First-principles data

Within r²SCAN+rVV10, tetragonal tin (110)/L21 Co2MnAl (100) is found to have a work of separation W_sep of 2.84 J m⁻², a shortest interatomic distance across the interface of 2.48 Å and a contact potential across the interface of 0.182 eV.
K2HgSnTe2Se2 (Fmm2) was studied in r²SCAN+rVV10, where its energy above the convex hull equals 14 meV/atom, its E_coh per atom equals 2.83 eV atom⁻¹, its volumetric mass density equals 5.39 g/cm³ and its ΔHf (incl. SOC) equals -0.773 eV atom⁻¹.
La4Cu4O4SeS3 (P4mm) was studied in DFT-r2SCAN, where its static dielectric constant equals 20.6.
An atomically thin sheet of PoSbBr (P3m1) (3L) was studied in PET-MAD-S 1.6+D3(BJ) (machine-learned potential), where its cleavage energy Ecl equals 0.49 J m⁻².